Calculated properties

Task: estimate the PBEsol result for α-titanium monoxide [C2/m].
Answer: volume of the conventional unit cell 209.0 Å³, number of atoms in the cell 20 and volume per atom 10.45 Å³

Q: What does r2SCAN+rVV10 give for Rb2SnBr2F2 [Pnma]?
A: The unit cell volume (Z = 4) is 790.4 Å³.

Q: What does AM05 give for cubic cesium lead tribromide?
A: The unit cell volume is 210.9 Å³ and the number of atoms in the cell is 5.

Q: What does r2SCAN give for nickel germanate [Fd-3m]?
A: The conventional cell volume (Z = 8) is 556.1 Å³ and the volume per atom is 9.930 Å³.

Task: estimate the PBE result for fluorite-type PtSn2 [Fm-3m].
Answer: volume of the conventional unit cell 280.3 Å³ and number of formula units Z 4

Task: estimate the r2SCAN result for sodium cuprate(III) [C2/m].
Answer: unit cell volume 91.12 Å³ and number of atoms in the cell 8

Q: What does r2SCAN give for Cu5Co4Se8 [P-4m2]?
A: The volume of the unit cell is 336.1 Å³ and the number of formula units Z is 1.

Q: What does vdW-DF-cx give for PtReSe2Te2 [Pm]?
A: The unit cell volume (Z = 1) is 138.6 Å³.

Q: What does PET-OMat-S (machine-learned potential) give for CaAu2Si2 [I4/mmm]?
A: The unit-cell volume is 193.7 Å³ and the number of atoms in the cell is 10.

Q: What does PET-OMAD-S (machine-learned potential) give for Cu2Al2SSe3 [C2]?
A: The cell volume (16 atoms) is 326.6 Å³ and the volume per atom is 20.41 Å³.

Task: estimate the r2SCAN result for Y2IrCu3Ga4 [P-4m2].
Answer: unit cell volume (10 atoms) 169.3 Å³

Q: What does r2SCAN give for Li2BO2F [Pmc2_1]?
A: The unit-cell volume is 113.9 Å³, the number of atoms in the cell is 12 and the volume per atom is 9.490 Å³.

Task: estimate the PET-OMat-S (machine-learned potential) result for ordered Sc0.5In0.5N [P3m1].
Answer: unit cell volume 61.14 Å³, number of atoms in the cell 4 and volume per atom 15.28 Å³

Q: What does vdW-DF-cx give for Si2ZrTiO8 [Pmm2]?
A: The cell volume V is 188.9 Å³ and the number of formula units Z is 1.

Task: estimate the bond-order (force field) result for ordered Cd0.2Zn0.8Te [I-4m2].
Answer: cell volume V 571.9 Å³ and number of atoms in the cell 20

Q: What does LDA give for RuO2 [P42/mnm]?
A: The conventional cell volume is 60.74 Å³, the number of formula units Z is 2 and the volume per atom is 10.12 Å³.